According to r²SCAN, ThCo2GeC in Cmcm has an atomic volume of 14.6 Å³/atom. According to r²SCAN, orthorhombic Ga$_{5}$Pt$_{4}$Y$_{2}$ in Fmmm has an atomic volume of 18.2 Å³/atom. According to r²SCAN+rVV10, rhombohedral CeCs$_{3}$Pm$_{3}$S$_{8}$ in R$\bar{3}$m has an atomic volume of 32.1 Å³/atom. According to r²SCAN, rhombohedral Ge$_{3}$Ir$_{2}$ in R$\bar{3}$c has an atomic volume of 18.0 Å³/atom. According to r²SCAN, monoclinic ordered Sn$_{0.3}$Ge$_{0.5}$Si$_{0.2}$O$_{2}$ in P2 has an atomic volume of 9.7 Å³/atom. At the HSE12s+SOC level, tetragonal Al$_{3}$CuTi$_{2}$W$_{2}$ in P4mm shows an atomic volume of 15.2 Å³/atom. According to r²SCAN, CsAcSeTe in R3m has an atomic volume of 42.7 Å³/atom. At the r²SCAN level, monoclinic Au$_{3}$LuO$_{6}$ in C2/m shows an atomic volume of 13.9 Å³/atom.